Calculations on Ce1 Nd1 Rb2 Se4 (space group P2/m) with r2SCAN+rVV10 yield a net magnetic moment excluding Nd 4f moments of 0.00 μB per formula unit. With r2SCAN+rVV10, we obtain for the monoclinic MoO2(100)/tetragonal WSi2(001) interface a work of separation of 2.29 J m-2, a shortest film–substrate distance of 1.68 angstrom and a contact potential difference of -0.21 eV. Calculations on F4 O2 Rb2 Re1 (space group C2/m) with DFT (r2SCAN) yield an E_f of -2.52 eV/atom. Calculations on Cu3 In1 O6 Y2 (space group C2/m) with r2SCAN+D3(BJ)-ATM yield a highest phonon frequency at q = 0 for the cell used in the calculation of 678.8 cm^-1. With DFT (r2SCAN), we obtain for Hg2PdNpO6 (space group C2/m) a DOS effective mass m_d* of the conduction band of 4.3 mₑ, an effective conduction band density of states (300 K) of 2.2e+20 cm⁻³, an energy separation to the next conduction band of the same spin of 0.31 eV, a m_h* of 2.5 mₑ, a density of states effective mass of holes of 6.5 mₑ and an effective density of states for holes at T = 300 K of 4.2e+20 cm⁻³. Calculations on In1 Ru1 Y3 (space group Fmmm) with DFT (r2SCAN) yield a product of resistivity and electron mean free path along the least favourable axis of 30.7 ×10⁻¹⁶ Ω m². With DFT (r2SCAN), we obtain for NbSi (space group Fm-3m) a volume per atom of 16.9 Å3/atom. Calculations on GaAs/In0.125Al0.875As on GaAs(001) with HSE06 + SOC yield a CBO (second layer relative to the first layer) of 0.135 eV, a VBO (first layer relative to the second layer) of 0.429 eV, a computed band gap E_g of the first layer of 1.304 eV and a computed band gap E_g of the second layer of 1.869 eV. Calculations on Au1 Cs2 Sb1 (space group Cmcm) with PET-OMat-S (machine-learned potential) yield a volume per atom of 43.8 Å3/atom. With DFT (r2SCAN), we obtain for Cr4 S8 Tl1 V1 (space group Cm) an E_f of -1.04 eV/atom. With DFT (r2SCAN), we obtain for Y2Mn2C3 (space group C2/m) a second-order elastic constant C46 of 16.7 GPa. With CHGNet 0.3.0 (machine-learned potential), we obtain for Ag3Zn6Ga2BO12 (space group I222) (+0.75% biaxial strain in the (010) plane) an energy relative to the unstrained structure of 0.395 meV/atom and an average in-plane stress (σ_xx + σ_yy)/2 (tensile > 0) of 0.671 GPa.